Simulation summary

Crystal	Symmetry	Method	Remark	Formation energy [eV per atom]
Ga2Al5P4Bi3	R3m	r²SCAN+SOC	-	-0.25
monoclinic Cu2HgPbSSe3	Cm	DFT (PBEsol)	-	-0.20
BaSrAg	Pbca	r2SCAN meta-GGA	-	-0.17
orthorhombic AgMg2F5	Cmcm	r2SCAN meta-GGA	-	-3.12
orthorhombic Sr3ZrSe5	Pnma	r2SCAN meta-GGA	-	-1.99
tetragonal Hf5In11	P4mm	r2SCAN meta-GGA	-	-0.18
tetragonal BaAgSeF	P4/nmm	r2SCAN meta-GGA	-	-2.28
inverse perovskite Ce3InN	-	DFT (PBEsol)	-	-0.81
orthorhombic BiAsTe	Pnma	PET-MAD-S 1.6 (machine-learned potential)	-	-0.07
Sn4AlC2Se	P-6m2	DFT-LDA	doubtful: it includes the strain energy of another functional's geometry	0.63
tetragonal Ca2IrCdC	P4/mmm	DFT-LDA	doubtful: it includes the strain energy of another functional's geometry	-0.30
KHf2N3	I4/mmm	r2SCAN meta-GGA	-	-1.61
orthorhombic La2CuPuS5	Cmc21	r2SCAN meta-GGA	-	-2.04
SrBaAsCl	R3m	r2SCAN meta-GGA	-	-1.98
monoclinic Rb2KNaCu2As2	Pm	r2SCAN meta-GGA	-	-0.41
trigonal LiLuMg2Cd4Te8	P-3m1	r²SCAN+rVV10	-	-0.84